DFT results

| compound | system | functional | remark | result |
|---|---|---|---|---|
| Al40O60 glass | Ti interstitial | DFT-HSE06 | this method failed its lab check; a learned potential made the glass | standard deviation over sites of the transition level above valence band (+3/+2) 0.43 eV; standard deviation over sites of the transition level above valence band (+2/+1) 0.31 eV; standard deviation over sites of the transition level above valence band (+1/0) 0.49 eV |
| La40O60 glass | Al interstitial | DFT-HSE06 | this method failed its lab check; a learned potential made the glass; the carrier often lies away from the defect | standard deviation over sites of the transition level above valence band (+3/+2) 0.47 eV; standard deviation over sites of the transition level above valence band (+2/+1) 0.36 eV |
| amorphous InGaZnO4 | As on In's site | DFT-HSE06 | this method failed its lab check; a learned potential made the glass; often metastable | standard deviation over sites of the transition level above valence band (+2/+1) 0.43 eV |
| Ga40O60 glass | substitutional Sb on the Ga site | DFT-HSE06 | this method failed its lab check; a learned potential made the glass; often metastable | standard deviation over sites of the transition level above valence band (0/-1) 0.27 eV |
| Na22.22Si22.22O55.56 glass | substitutional Ce on the Si site | DFT-HSE06 | this method failed its lab check; a learned potential made the glass; HSE06 spreads holes too much in silica | standard deviation over sites of the transition level above valence band (0/-1) 0.65 eV |
| Zr33.33O66.67 glass | substitutional Eu on the Zr site | DFT-HSE06 | this method failed its lab check; a learned potential made the glass | standard deviation over sites of the transition level above valence band (0/-1) 0.11 eV; standard deviation over sites of the transition level above valence band (-1/-2) 0.41 eV |
| amorphous SrTiO3 | Ba on Sr's site | DFT-HSE06 | this method failed its lab check; a learned potential made the glass; the carrier often lies away from the defect | standard deviation over sites of the transition level above valence band (0/-1) 0.16 eV |
| Ti33.33O66.67 glass | Pt interstitial | DFT-HSE06 | this method failed its lab check; a learned potential made the glass | standard deviation over sites of the transition level above valence band (+3/+2) 0.19 eV; standard deviation over sites of the transition level above valence band (+2/+1) 0.35 eV; standard deviation over sites of the transition level above valence band (+1/0) 0.21 eV; standard deviation over sites of the transition level above valence band (+2/0) 0.21 eV |
| amorphous LaAlO3 | Zr on Al's site | DFT-HSE06 | this method failed its lab check; a learned potential made the glass | standard deviation over sites of the transition level above valence band (+1/0) 0.30 eV; standard deviation over sites of the transition level above valence band (0/-1) 0.15 eV |